rhombohedral BaLaIr [R-3m, No. 166] was studied in r2SCAN+rVV10, where its energy above the ground-state hull equals 109 meV per atom, its atomization energy per atom equals 5.08 eV atom⁻¹, its D(EF) equals 0.52 per eV per atom, its γ_band equals 3.69 mJ/(mol K²), its ρ equals 6.87 g/cm^3 and its formation energy per atom including spin-orbit coupling equals -0.359 eV atom⁻¹.
monoclinic AuAlS2 [C2, No. 5] was studied in PET-OMAD-S (machine-learned potential), where its frequency of the lowest Γ-point optical mode (negative values denote imaginary frequencies) equals 45.29 cm-1, its coefficient of linear expansion at 300 K averaged over the three principal axes equals 10.66 ×10⁻⁶ K⁻¹, its average Grüneisen parameter at 300 K equals 0.579, its Cp at 300 K equals 88.36 J/(mol K) and its entropy at 298.15 K equals 127.24 J/(mol K).